According to DFT (r2SCAN), SmCoGe2 in Cmcm has a conventional cell volume (16 atoms) of 288.0 Å³.

At the DFT (LDA) level, cubic Ga7Hg in Fm-3m shows a volume of the unit cell (Z = 4) of 573.2 Å³.

At the BEEF-vdW level, NiRhCo8 in P4/m shows a conventional cell volume (10 atoms) of 114.4 Å³.

According to r2SCAN+D4, monoclinic BiThO6I in P21/c has a unit-cell volume (Z = 4) of 530.6 Å³.

At the DFT (r2SCAN) level, trigonal SiGe in P3m1 shows a unit-cell volume of 128.9 Å³ and a number of formula units Z of 3.

At the B3LYP level, Heusler Pd2LiGe shows a cell volume V (16 atoms) of 230.2 Å³.

At the r2SCAN+rVV10 level, Ag4PtSe3 in P-1 shows a cell volume (48 atoms) of 952.3 Å³.

At the DFT (r2SCAN) level, rhombohedral PbSn4Ge5 in R3m shows a cell volume (hexagonal axes) of 885.2 Å³ and a number of formula units Z of 3.